According to r2SCAN, the (20-1) surface of Ba2Ca2Ni3C5 [C2/m] (ending in half a plane of NiC over Ba) has a work function of 2.6 eV.
According to HSE06, K$_{2}$MnCl$_{2}$F$_{4}$ [I4/mmm] has a sizes of the largest moments within atomic spheres (Mn) of 2.62 μB.
At the HSEsol level, Pd$_{3}$NiGa$_{4}$ [R3] shows a density of states within about 0.4 eV of the Fermi level of 0.250 states/eV per atom.
According to r²SCAN+rVV10, BiSiTe$_{3}$ [P$\bar{3}$1m] has a shear modulus of 12.6 GPa, a Young's modulus of 32.0 GPa, a Poisson ratio of 0.27, a density of 6.11 g/cm³, a hydrostatic bulk modulus of 20.6 GPa and a universal anisotropy index of 2.2.
According to HSE06, Ra2TeSe [R-3m] has a calculated least direct gap of 2.85 eV, a calculated band gap with spin-orbit coupling of 2.36 eV and a calculated least direct gap with spin-orbit coupling of 2.55 eV.
According to r²SCAN+rVV10 shifted to the HSE06 gap, SrCaMgSbAs [Cmc2$_{1}$] has a calculated onset above band gap of 0.77 eV, an onset of direct absorption at 10 per μm of 2.61 eV, a direct absorption at 589 nm of 1.5 per μm and an efficiency of an ideal solar cell 0.5 μm thick by direct absorption of 15.0 %.
According to r2SCAN, Sc$_{6}$FeSn$_{2}$ [P$\bar{6}$2m] has a shear modulus of 43.6 GPa, a Young's modulus of 109 GPa, a Poisson ratio of 0.25, a density of 4.61 g/cm³, a hydrostatic bulk modulus of 72.1 GPa and a universal anisotropy index of 0.85.
At the r2SCAN level, Ni$_{7}$Ga [P$\bar{6}$m2] shows an electrons per atom (filled shells, Ni 3d) of 8.8, a band centre from the Fermi level (filled shells, Ni 3d) of -2.20 eV, an electrons per atom (filled shells, Ga 4s) of 1.3, a band centre from the Fermi level (filled shells, Ga 4s) of -7.89 eV, an electrons per atom (filled shells, Ga 4p) of 2.7 and a band centre from the Fermi level (filled shells, Ga 4p) of -4.47 eV.
At the vdW-DF2 level, Hf$_{3}$Zr$_{2}$N$_{4}$ [C2/m] shows a density of states within about 0.2 eV of the Fermi level of 0.373 states/eV per atom.
According to r2SCAN, Sc$_{8}$CAs$_{3}$Te$_{4}$ [R$\bar{3}$m] has an electrons per atom (filled shells, Sc 3d) of 1.8, an electrons per atom (filled shells, C 2p) of 3.6, a band centre from the Fermi level (filled shells, C 2p) of -2.60 eV, an electrons per atom (filled shells, As 4s) of 1.6, a band centre from the Fermi level (filled shells, As 4s) of -11.45 eV and an electrons per atom (filled shells, As 4p) of 4.1.
Measurements on RbCl (Fm-3m) find a = 6.57 Å (NaCl structure). According to PBE+D3, B1 RbCl has a lattice constant a of 6.588 Å.
According to r2SCAN, La2NiZnGe4 [Amm2] has a bulk modulus of 88 GPa.